Q: What does r2SCAN+rVV10 give for C₁₁H₁₂O₃ (C2)?
A: The unit-cell volume is 870.5 Å³ and the number of formula units Z is 4.

Q: What does DFT (PBEsol) give for B1 Ga3 In2 N6 (P3m1)?
A: The unit cell volume (12 atoms) is 141.5 Å³ and the volume per atom is 11.80 Å³.

Task: estimate the DFT (PBE) result for Co1 Fe1 Ni1 (I4mm).
Answer: volume of the unit cell (6 atoms) 67.11 Å³

Q: What does DFT (r2SCAN) give for C1 Fe1 Ti1 (P6̄2m)?
A: The unit cell volume is 86.22 Å³ and the number of formula units Z is 3.

Task: estimate the PET-OMAD-S (machine-learned potential) result for Ga1 In1 Y1 (P6̄2m).
Answer: cell volume (9 atoms) 199.4 Å³

Q: What does HISS give for Ge3 Mg2 (C2/m)?
A: The unit cell volume (10 atoms) is 193.1 Å³ and the volume per atom is 19.31 Å³.

Task: estimate the DFT (PBE) result for Ta2NbN3 (P63/mmc).
Answer: unit-cell volume 131.5 Å³ and number of atoms in the cell 12

Q: What does DFT (r2SCAN) give for Cr2 Li9 N7 (C2)?
A: The conventional cell volume is 344.2 Å³, the number of atoms in the cell is 36 and the volume per atom is 9.560 Å³.

Q: What does optB88-vdW give for In3 N1 P2 (P3m1)?
A: The unit cell volume (6 atoms) is 139.3 Å³.

Task: estimate the rev-vdW-DF2 result for Ta3W2Nb (P4/mmm).
Answer: unit cell volume 102.8 Å³ and number of formula units Z 1

Task: estimate the DFT (r2SCAN) result for Ga1 Te1 Ti1 (I4/mmm).
Answer: cell volume 232.8 Å³ and number of atoms in the cell 12

Q: What does DFT (r2SCAN) give for Ac1 Al1 Pd1 Si2 (I4mm)?
A: The unit cell volume (10 atoms) is 200.8 Å³.

Task: estimate the DFT (PBEsol) result for Ruddlesden-Popper Sr2SnO4 (I4/mmm).
Answer: cell volume V (14 atoms) 207.3 Å³

Q: What does PBE+D3(BJ) give for As2Te2Se (R3m)?
A: The cell volume V (hexagonal axes) is 377.8 Å³, the number of formula units Z is 3 and the volume per atom is 25.19 Å³.

Q: What does r2SCAN+D4 give for S (P3₂21)?
A: The conventional cell volume is 219.0 Å³, the number of atoms in the cell is 9 and the volume per atom is 24.33 Å³.

Q: What does SOGGA give for CaAuIn3 (I4mm)?
A: The conventional cell volume is 243.8 Å³ and the number of atoms in the cell is 10.

Task: estimate the DFT (PBEsol) result for Al3 As3 In1 Sb1 (Cm).
Answer: unit cell volume 409.0 Å³ and number of atoms in the cell 16

Task: estimate the PET-OMat-S (machine-learned potential) result for La2PtMgN (P4/mmm).
Answer: unit cell volume (Z = 1) 108.1 Å³

Q: What does MS1 give for Ag1 H3 K1 (I4/mmm)?
A: The conventional cell volume (Z = 4) is 286.4 Å³.

Q: What does MACE-MPA-0 (machine-learned potential) give for YFe2GeP (I4mm)?
A: The unit cell volume (Z = 2) is 147.4 Å³ and the volume per atom is 14.74 Å³.

Task: estimate the DFT (r2SCAN) result for H7 Mg3 Re1 (P6₃/mmc).
Answer: cell volume (22 atoms) 212.5 Å³

Task: estimate the MN15 result for zinc-blende CdTe.
Answer: unit cell volume 275.5 Å³ and number of atoms in the cell 8

Q: What does hybrid DFT (HSE06) give for Cu3Au-type ScIr₃?
A: The volume of the unit cell (Z = 1) is 59.59 Å³.

Task: estimate the r2SCAN0 result for AgHg2AlTe4 (I-42m).
Answer: volume of the unit cell 520.1 Å³, number of atoms in the cell 16 and volume per atom 32.51 Å³